WC gives monoclinic ordered BaPdSe₀.₅S₁.₅ (Pm, no. 6) an alloy formation enthalpy from the Cmcm parent compounds BaPdS₂ and BaPdSe₂ of 4.521 meV per atom.